Simulation summary

r²SCAN+rVV10 run on tetragonal GeIn2Te4 [#121] finished: mean net atomic charge of In from Bader analysis = 0.81 e, mean net atomic charge of Ge from Bader analysis = 0.42 e, mean net atomic charge of Te from Bader analysis = -0.51 e
r2SCAN meta-GGA run on orthorhombic AgBa4Pt3 [#25] finished: mean net atomic charge of Ba from Bader analysis = 1.21 e, mean net atomic charge of Pt from Bader analysis = -1.35 e, mean net atomic charge of Ag from Bader analysis = -0.79 e
r²SCAN+rVV10 run on monoclinic C10H17Br2N3 [#4] finished: mean net atomic charge of C from Bader analysis = 0.24 e, mean net atomic charge of H from Bader analysis = 0.17 e, mean net atomic charge of N from Bader analysis = -1.25 e, mean net atomic charge of Br from Bader analysis = -0.75 e
r2SCAN meta-GGA run on rhombohedral Ca3RhZn8 [#160] finished: mean net atomic charge of Ca from Bader analysis = 1.29 e, mean net atomic charge of Rh from Bader analysis = -0.77 e, mean net atomic charge of Zn from Bader analysis = -0.39 e